{"formula": "film of yttrium diboride (11-20) (P6/mmm) on zinc ferrite (100) (Fd-3m)", "xc": "r2SCAN+rVV10", "remark": "this method failed a lab check: work of separation", "W_sep [J m-2]": 4.07}
{"formula": "film of Co2FeAl(110) (Fm-3m) on copper indium sulfide (110) (I-42d)", "xc": "r2SCAN+rVV10", "remark": "this method failed a lab check: work of separation", "W_sep [J m-2]": 1.83}
{"formula": "film of CuAl(11-2) (C2/m) on titanium diboride (10-11) (P6/mmm)", "xc": "r2SCAN+rVV10", "W_sep [J m-2]": 3.24, "shortest film–substrate distance [Å]": 2.00, "contact potential across the interface [eV]": -0.25}
{"formula": "film of tin monosulfide (100) (Pnma) on MgAl2Se4(0001) (R-3m)", "xc": "r2SCAN+rVV10", "W_sep [J m-2]": 0.25, "shortest film–substrate distance [Å]": 3.59, "interface dipole [eV]": 0.13}
{"formula": "film of calcium oxide (100) (Fm-3m) on RbTmO2(0001) (R-3m)", "xc": "r2SCAN+rVV10", "W_sep [J m-2]": 0.164, "shortest film–substrate distance [Å]": 3.58, "interface dipole [eV]": 0.198}
{"formula": "2L-KC3H3O3", "xc": "r2SCAN+rVV10", "work of separation W_sep [J m-2]": 0.219, "tangential interface stiffness (Kt) [GPa/nm]": 9.0, "vertical gap between the layers' outermost atomic centres [Å]": 0.047}
{"formula": "film of lead iodide (0001) (P63mc) on Ca2AsI(0001) (R-3m)", "xc": "r2SCAN+rVV10", "W_sep [J m-2]": 0.129, "shortest film–substrate distance [Å]": 4.05, "interface dipole [eV]": 0.0683}
{"formula": "film of Ca2Ga2O5(010) (Ima2) on iron diarsenide (010) (Pnnm)", "xc": "r2SCAN+rVV10", "W_sep [J m-2]": 0.977, "shortest film–substrate distance [Å]": 1.96, "interface dipole [eV]": -0.920}